Computed values

r2SCAN gives TmFe2Ge2 [I4/mmm] an unscreened plasma energy of the conduction electrons of 3.95 eV, a smallest eigenvalue of the unscreened plasma frequency tensor of 3.73 eV, a lowest plasmon energy of 16.76 eV, a −Re(ε)/Im(ε) at a wavelength of 633 nm of 0.05, a solar absorptance of an opaque sample of 48 % and a visible transmittance T_vis at a film thickness of 10 nm of 32 %. r²SCAN+rVV10 predicts that RhBi2 [Pnnm] has an unscreened plasma energy of the conduction electrons of 3.68 eV, a smallest eigenvalue of the unscreened plasma frequency tensor of 3.20 eV, a lowest plasmon energy of 17.06 eV, a solar absorptance of an opaque sample of 45 %, a visible transmittance T_vis at a film thickness of 10 nm of 15 % and an energy width ΔE of the hyperbolic window of 0.00 eV.